DFT results

Ti5Pd (space group Cmmm) | PET-OMAD-S (machine-learned potential) | average volume per atom: 16.0 Å3/atom
nickelblödite (Na2Ni(SO4)2·4H2O) | r²SCAN+U | slope of Eg versus pressure: 54.6 meV/GPa | calculated dE_g/d ln V: -2.17 eV | calculated direct-gap volume deformation potential aV: -2.72 eV | slope of ln(magnetic moment) vs. ln(volume): -0.01 | modulus of hydrostatic compression: 39.8 GPa
Li8TaO6 (space group P-1) | r2SCAN meta-GGA | ratio of bulk to shear moduli (K/G): 1.64 | longitudinal sound velocity vL: 6.72 km/s | shear sound velocity: 3.90 km/s | average elastic wave velocity vm: 4.33 km/s | Debye temperature (ΘD): 628 K | minimum lattice thermal conductivity: 1.9 W m-1 K-1
Sr3Hf2VO9 (space group C2/m) | r²SCAN+U shifted to the HSE06 gap | n at 589 nm along the indicatrix axis 45° from the crystallographic c axis: 2.04 | refractive index at 589 nm in a direction 17° from the b axis: 2.04 | n(589 nm) at 43° from the a axis: 2.13
double perovskite Sr2TbRuO6 | r2SCAN meta-GGA | electron occupation of the 5d subshell per terbium atom: 1.4 | occupied Tb 5d band centre relative to the VBM: -3.04 eV | electron occupation of the 4d subshell per ruthenium atom: 5.5 | occupied Ru 4d band centre relative to the VBM: -4.15 eV | electron occupation of the 2p subshell per oxygen atom: 5.0 | occupied O 2p band centre relative to the VBM: -2.48 eV
Ba3CaSb2O9 (space group P-3m1) | HSE06 hybrid DFT | clamped-ion dielectric permittivity ε(∞): 3.89 | refractive index n: 1.97 | Δn: 0.005 | sub-bandgap reflectance: 0.107 | electronic polarizability: 25.6 Å³ per formula unit
ZnSiAsP (space group I212121) | AMSET without the carriers' screening of phonons (r²SCAN's bands fitted to HSE06's, with spin-orbit coupling) | hole mobility at p = 10¹⁹ cm⁻³ and 600 K (AMSET): 59 cm² V⁻¹ s⁻¹
AgPtPS2 (space group Cmc21) | r2SCAN meta-GGA | NLO coefficient d_powder: 93.0 pm/V | largest second-harmonic generation d coefficient for all-parallel polarisations: 161 pm/V | Miller's delta: 0.042 pm/V
Ba2GaGe (space group P21/m) | r2SCAN meta-GGA | slope of ln(magnetic moment) vs. ln(volume): 0.20 | modulus of hydrostatic compression: 27.8 GPa
Mg2Au3Al5 (space group Cmc21) | r2SCAN meta-GGA | PDOS(EF) of gold 5d orbitals per eV per atom of Au: 0.058 | PDOS(EF) of aluminum 3p orbitals per eV per atom of Al: 0.31
Co4Fe2AlGa (space group P4/mmm), superlattice period 1 + 1 | HISS | calculated VBM–CBM gap: 0.00 eV
Ba2MgB2S6 (space group C2/m) | HSE06 hybrid DFT | calculated width of the largest electronic gap close to EF: 2.767 eV | calculated gap between the highest occupied and lowest unoccupied levels: 2.767 eV
Sr2ZrTiO6 (space group I4/m) | r²SCAN shifted to the HSE06 gap | long-wavelength refractive index: 2.09 | clamped-ion dielectric permittivity ε(∞): 4.37 | RI at 589 nm: 2.15 | long-wavelength birefringence: 0.009 | refractive-index anisotropy at 589 nm: 0.009 | Abbe number Vd: 26
β-Ga2O3–β-Al0.25In0.25Ga1.5O3 heterointerface, coherently strained to (−201)-oriented β-Al0.5Ga1.5O3 | a dielectric-dependent hybrid + SOC (remark: this method failed a lab check: barrier for holes) | valence-band offset (β-Ga2O3 minus β-Al0.25In0.25Ga1.5O3): -0.118 eV
K2LiAlP2 (space group Ibam), vacancy on the Al sublattice (V(Al)) | r²SCAN with HSE06 band edges (remark: further charges may be stable) | unpaired electron count at charge +2: 1 | unpaired electron count at charge -2: 1 | unpaired electron count at charge -3: 0.00
cubic silicon(100)/rhombohedral CaGa2As2(10-14) | r²SCAN+rVV10 with HSE06 band edges | valence-band offset (Si minus CaGa2As2): -0.784 eV | conduction-band offset (Si minus CaGa2As2): -0.0711 eV